First-principles data

formula	space group	functional	states at the Fermi level [per eV per atom]
Ca-Pd-Au compound Ca2PdAu	P4/mmm	r²SCAN	0.42
La-Zn-Ga compound LaZn3Ga	I4mm	r²SCAN	0.37
Mg-Hf-Ru-Pt compound MgHfRuPt	F-43m	r²SCAN	0.096
Ca-Pd-Au compound CaPd2Au	R-3m	r²SCAN	0.39
Cu-In compound CuIn2	Fm-3m	r²SCAN	0.32
PtCu2Al6	Immm	r²SCAN	0.31
Mg-Ti-Ir compound Mg2TiIr3	Cmmm	r²SCAN	0.27
TlNi2Se2	I4/mmm	r²SCAN	0.51
Sc-Ir-Au compound Sc6IrAu5	Cmmm	r²SCAN	0.58
scandium iron indium germanide (Sc3FeIn3Ge2)	P-62m	r²SCAN	0.46
copper nickel selenide (CuNiSe4)	P21/c	r²SCAN	0.34
Pd2Zn	Pnma	r²SCAN	0.23
Mg-Au compound Mg5Au2	Ibam	r²SCAN	0.35
ScZr3C2Te2	P3m1	r²SCAN	0.35
ordered W0.5Mo0.5Te0.5S1.5	P3m1	r2SCAN+rVV10	0.057
Hf2MoZn	P4/mmm	r²SCAN	0.86
Y-Nb-Ni compound YNbNi10	Pmmm	r²SCAN	0.78
Y-Ag-Au compound Y4Ag3Au	P4/mmm	r²SCAN	0.54
NaLaGa4	P-6m2	r²SCAN	0.045
ordered V3Sn0.5Si0.5	Pm-3	r²SCAN	1.05
Zr-Pd-In compound Zr6PdIn2	P-62m	r²SCAN	0.90
Y-Pd-Al compound YPd3Al2	P6/mmm	r²SCAN	0.47
tantalum tin boride (Ta5SnB2)	I4/mcm	r²SCAN	0.33
zirconium zinc aluminum nitride (Zr4ZnAlN2)	P-6m2	r²SCAN	0.34